DFT results

Calculations on orthorhombic SrRu₂Ge₃ (space group #63) with r2SCAN yield a reflectance (450 nm) of 41 %, a reflectance (550 nm) of 45 %, a reflectance (633 nm) of 50 % and a reflectance (650 nm) of 51 %. Calculations on trigonal BaPtNpO₆ (space group #149) with r2SCAN yield a mean Bader basin volume (Ba) of 26.5 Å³, a mean Bader basin volume (Pt) of 12.7 Å³, a mean Bader basin volume (Np) of 14.2 Å³ and a mean Bader basin volume (O) of 15.4 Å³. With r²SCANh, we obtain for KI (space group Fm-3m) (on the r2SCAN+rVV10 structure) a calculated least direct gap of 5.23 eV. Experimentally, it has a band gap of 6.07 eV (NaCl structure). Calculations on Tl3Tb2DySe6 (space group C2/m) with r²SCAN+rVV10 yield an electron density of states mass of 3.4 m_e, an effective density of conduction states at 300 K of 1.6e+20 per cm³, a distance to the next conduction band of 0.06 eV, a hole mass of 0.28 m_e, a hole density of states mass of 0.30 m_e and an effective density of valence states at 300 K of 4.2e+18 per cm³. With r²SCAN+rVV10, we obtain for amorphous 70.5ZrO₂-13.6Ta₂O₅-15.9HfO₂ (mol%) (remark: a learned potential made the glass) a Cahill-Pohl minimum thermal conductivity at 300 K of 0.94 W/(m K), a Cahill-Pohl minimum thermal conductivity at high temperature of 1.1 W/(m K), a longitudinal speed of sound of 5.08 km/s and a transverse speed of sound of 2.61 km/s. With r²SCAN+U, we obtain for orthorhombic Ag₂NiScF₇ (space group #44) an energy above hull of 13 meV/atom and a density of 4.94 g/cm³. Calculations on orthorhombic silicon(IV) oxide (space group #20) with r2SCAN yield a lowest optical phonon at the zone centre (negative if imaginary) of 51.93 cm⁻¹. Calculations on the (101) tetragonal Mg₅Zn₄Al₄ surface (space group #87) (slab thickness = 3.8 Å) with r2SCAN yield a work function of 3.76 eV. With r2SCAN, we obtain for hexagonal CaCo₆P₄ (space group #187) a states at the Fermi level per eV per atom of its element (Ca 3d) of 0.14, a states at the Fermi level per eV per atom of its element (Co 3d) of 0.53 and a states at the Fermi level per eV per atom of its element (P 3p) of 0.18. With r²SCAN+U, we obtain for monoclinic TlCa₂PuBr₈ (space group #10) a net magnetic moment of 0.42 μB per atom. With r²SCAN+U, we obtain for NpV2O6 (space group C2/m) a formation energy of -2.85 eV per atom. Calculations on hexagonal TiMoCo₆ (space group #187) ((0001) biaxial strain, ε = -1%) with r2SCAN yield a strain normal to the (0001) plane of 0.597 %. With optB88-vdW, we obtain for rhombohedral HfZrTiTe₆ (space group #146) a density of states within about 0.4 eV of the Fermi level of 0.460 states/eV per atom. Calculations on p-type conduction in tetragonal La₂Hf₂O₅S₂ (space group #139) with HSE06 + SOC yield a highest power factor over relaxation time (300 K) of 5.4 ×10¹⁰ W/(m K² s), a highest power factor over relaxation time (600 K) of 15 ×10¹⁰ W/(m K² s) and a highest power factor over relaxation time (900 K) of 34 ×10¹⁰ W/(m K² s). Calculations on hexagonal Tl₂Si₂O₅ (space group #194) with HSE06 yield a formation energy of -2.19 eV per atom. With r2SCAN, we obtain for VMnFe2 (space group F-43m) an electrons per atom (filled shells, V 3d) of 3.9, a band centre from the Fermi level (filled shells, V 3d) of -2.20 eV, an electrons per atom (filled shells, Mn 3d) of 5.9, a band centre from the Fermi level (filled shells, Mn 3d) of -2.06 eV, an electrons per atom (filled shells, Fe 3d) of 6.8 and a band centre from the Fermi level (filled shells, Fe 3d) of -2.40 eV.